Calculated properties

crystal & symmetry & case & functional & energy of cleavage [J/m²] \\
\hline
InS & P-6m2, no. 187 & 2D slab, 3 layers & PET-OMAD-S+D3(BJ) (machine-learned potential) & 0.5 \\
TiSSe & P3m1, no. 156 & 2D slab, 2 layers & DFT (LDA) & 0.3 \\